Computed values

At the SevenNet-l3i5 (machine-learned potential) level, La2NiCuGe2(11-20) surface [P-6m2] (8.3 Å thick film) shows a γ_surf of 1.12 J m⁻².

At the r²SCAN level, PoO2(3 1 1) surface [Fm-3m] shows a γ_surf of 0.55 J m⁻².

At the r²SCAN level, Ce3MnC3(1 1 1) surface [Cmcm] shows a γ_surf of 1.28 J m⁻².

According to r²SCAN, Cd3InCr8AsSe3S12(0 1 0) surface [Pm] (remark: may be polar) has a γ_surf of 0.86 J m⁻².

At the HSE03+SOC level, AuAsTe(0 1 0) surface [Cm] (10.0 Å thick film) (remark: doubtful: it includes the strain energy of another functional's geometry) shows a γ_surf of 0.70 J m⁻².

According to r2SCAN+rVV10, LiNdSe2(10-14) surface [R-3m] has a γ_surf of 0.54 J m⁻².

According to r²SCAN, Ca3In2O6(1 3 0) surface [Pbam] (remark: may be polar) has a γ_surf of 1.37 J m⁻².

According to r2SCAN+rVV10, the (001) surface of AgAlP2S6 [C2] (ending in 3 S over P) has a γ_surf of 0.14 J m⁻².

At the r²SCAN level, BiCuPtS3(0 1 0) surface [P212121] (outermost layer BiCuPtS3, subsurface BiCuPtS3) shows a γ_surf of 0.71 J m⁻².

According to r2SCAN+rVV10, the (11-1) surface of MgAu2F8 [C2/m] (ending in F over F, Au (out of AuF), F (out of AuF), F and Mg) has a γ_surf of 0.36 J m⁻².

At the DFT-LDA level, Zr2TiN(11-20) surface [P63/mmc] (4.8 Å thick film) (remark: doubtful: it includes the strain energy of another functional's geometry) shows a γ_surf of 2.15 J m⁻².

According to DFT-LDA, NpRu2Si2(1 0 0) surface [I4/mmm] (6.2 Å thick film) has a γ_surf of 2.49 J m⁻².

At the r2SCAN+rVV10 level, LiGdHg7Zn7Se8S8(0 1 0) surface [Cm] shows a γ_surf of 0.47 J m⁻².

According to r²SCAN, Na3W2N5(1 0 1) surface [I41] has a γ_surf of 0.93 J m⁻².

According to MEAM (force field), Pd2Cu7(0001) surface [P-31m] (12.5 Å thick film) has a γ_surf of 0.97 J m⁻².

At the r²SCAN level, the (0001) surface of Li3Mo2N4 [P-6m2] shows a γ_surf of 0.20 J m⁻².

According to r²SCAN, K3Ge13Si4(1 0 0) surface [Fd-3m] (remark: perhaps lowered by a distortion) has a γ_surf of 0.47 J m⁻².

At the r²SCAN level, Sr2LaPt(1 0 0) surface [P4/nmm] (outermost layer Sr2LaPt, subsurface Sr2LaPt) shows a γ_surf of 0.65 J m⁻².

At the r²SCAN level, the (111) surface of NaPrPb [Pnma] shows a γ_surf of 0.69 J m⁻².

According to vdW-DF3-opt1, Ca5ZnPb3(10-10) surface [P63/mcm] (8.1 Å thick film) (remark: doubtful: it includes the strain energy of another functional's geometry) has a γ_surf of 0.86 J m⁻².

According to GGA-PBEsol, BaNiGa2(11-20) surface [R-3m] (8.3 Å thick film) has a γ_surf of 0.93 J m⁻².

According to r²SCAN, Ca3Zn2S5(11-20) surface [P3m1] has a γ_surf of 0.59 J m⁻².

At the r2SCAN+rVV10 level, Tl4SeI2(2 0 1) surface [Pbam] shows a γ_surf of 0.22 J m⁻².

At the MACE-MPA-0 (machine-learned potential) level, the (110) surface of Cr8Ru [I4/mmm] (12.1 Å film) shows a γ_surf of 2.96 J m⁻².

According to MACE-MPA-0 (machine-learned potential), La5Ir2(0 0 1) surface [C2/c] (10.9 Å thick film) has a γ_surf of 0.79 J m⁻².

At the GGA-PBEsol level, BaCoPd4(11-20) surface [P-6m2] shows a γ_surf of 1.31 J m⁻².

At the r²SCAN level, elpasolite Rb2NaYF6(1 0 0) surface [Fm-3m] (outermost layer half a layer of Rb2F2, subsurface NaYF4) shows a γ_surf of 0.40 J m⁻².

At the r²SCAN level, FeSi(1 0 -4) surface [P21/c] shows a γ_surf of 2.06 J m⁻².

According to r2SCAN+rVV10, Tl2CS3(1 1 -1) surface [C2/c] (outermost layer S, subsurface TlS) has a γ_surf of 0.25 J m⁻².

According to r²SCAN, KMgAsO4(1 0 0) surface [Pna21] has a γ_surf of 0.45 J m⁻².

At the HSEsol level, BaCaZn(0 1 0) surface [C2/m] (8.9 Å thick film) (remark: doubtful: it includes the strain energy of another functional's geometry) shows a γ_surf of 0.46 J m⁻².

At the r²SCAN level, RuIrSiP(1 0 0) surface [P21/c] shows a γ_surf of 1.34 J m⁻².